Within PBEsol, quasi-harmonic to first order, at constant pressure, with the electrons' part, if any, hexagonal ScCuGe (space group P6̄2m) is found to have a constant-pressure heat capacity at 300 K calculated with PBEsol of 71.7 J/(mol K). hexagonal ordered Sr₀.₅Ca₀.₅Hg₃ (space group P6̄m2) was studied in PBEsol, quasi-harmonic to first order, at constant pressure, with the electrons' part, if any, where its constant-pressure heat capacity at 300 K calculated with PBEsol equals 106.4 J/(mol K).